Computed values

CoSbTe (Pmn2₁) by PBEsol + spin-orbit coupling -> electron–phonon coupling constant λ 0.10, partial λ of the lowest three phonon branches relative to λ_tot 21 %, SC transition temperature (Tc) 0.00 K, T_c (anisotropic) 0.00 K, renormalized Sommerfeld coefficient γ_0(1 + λ_ep) 2.6 mJ/(K² mol of formula units), sum of the spin-up and spin-down DOS at the Fermi energy 0.33 per eV per atom
Ta₂Pt₉Al (P4/mmm) by DFT (r2SCAN) -> shear modulus of elasticity 99.0 GPa, Young's modulus (Y) 264 GPa, Poisson's ratio 0.33, density 19.3 g/cm^3, bulk modulus −V(∂P/∂V) 265 GPa, universal anisotropic index 0.14
orthorhombic CaNb₂O₄(100) on tetragonal BaZrN₂(001) by r2SCAN+rVV10 with HSE06 band edges -> ΔE_v (CaNb₂O₄ relative to BaZrN₂) 0.88 eV, ΔE_c (CaNb₂O₄ relative to BaZrN₂) 0.99 eV
InSb₃Se₆ (R3m) by AMSET (on HSE06's bands) -> μ_e in the photodiode 244.4 cm²/Vs, mobility μ_p of holes in the photodiode material 83.7 cm²/Vs
La₂Si₂O₇ (P1), at 600 K by DFT (r2SCAN) -> median mean free path of heat-carrying phonons 5.5 nm, median v_g (heat carriers) 2.8 km/s, median relaxation time of heat-carrying phonons 1.9 ps
SrUO2(SeO3)2 (P-1) by DFT (r2SCAN) -> compression modulus 33 GPa
CaCdSe₂ (Pnma) by DFT (r2SCAN) -> calculated minimum vertical gap between the valence and conduction bands 1.90 eV
MnSiF₆(011̄2) (R3̄), F-terminated, with 2 F beneath, from the bulk band edges by r2SCAN+U -> CBM depth below vacuum 2.69 eV
CuSnBi (Fddd) by PET-OMat-S (machine-learned potential) -> softest optical mode frequency at q = 0 (negative if unstable) 20.02 cm-1
SrReO₃ (Pnma) by DFT (r2SCAN) -> total magnetic moment per atom 0.00 μB per atom
IrSiO4 (C2) by DFT (r2SCAN) -> maximum local magnetic moment 0.25 Bohr magnetons, μ_0M 0.00 T, absolute spin polarisation at the Fermi level 0.00 %, energy gain of the FM state over the most stable alternative spin configuration -4 meV per magnetic atom
Mg₃Hg₂ZnS₆ (P3m1) by PET-MAD-S 1.6 (machine-learned potential) -> compression modulus 59 GPa